At the DFT (r2SCAN) level, hexagonal GaO₃Y (space group P6₃cm) shows a phonon entropy at 50 K of 4.0 J/(mol K), a phonon entropy at 100 K of 19.0 J/(mol K), a phonon entropy at 200 K of 57.5 J/(mol K), a phonon entropy at 298 K of 92.5 J/(mol K), a phonon entropy at 600 K of 168.0 J/(mol K) and a phonon entropy at 1000 K of 229.0 J/(mol K). According to DFT (r2SCAN), Ho₂O₆S (space group C2/c) has a phonon entropy at 50 K of 12.6 J/(mol K), a phonon entropy at 100 K of 45.9 J/(mol K), a phonon entropy at 200 K of 113.4 J/(mol K), a phonon entropy at 298 K of 170.1 J/(mol K), a phonon entropy at 600 K of 295.2 J/(mol K) and a phonon entropy at 1000 K of 400.5 J/(mol K). According to DFT (r2SCAN), AlGa₃O₆ (space group P1̄) has a phonon entropy at 50 K of 5 J/(mol K), a phonon entropy at 100 K of 29 J/(mol K), a phonon entropy at 200 K of 93 J/(mol K), a phonon entropy at 298 K of 155 J/(mol K), a phonon entropy at 600 K of 298 J/(mol K) and a phonon entropy at 1000 K of 417 J/(mol K). At the DFT (r2SCAN) level, GeSi (space group Pmma) shows a phonon entropy at 50 K of 3.8 J/(mol K), a phonon entropy at 100 K of 13.6 J/(mol K), a phonon entropy at 200 K of 33.6 J/(mol K), a phonon entropy at 298 K of 49.4 J/(mol K), a phonon entropy at 600 K of 81.6 J/(mol K) and a phonon entropy at 1000 K of 106.4 J/(mol K).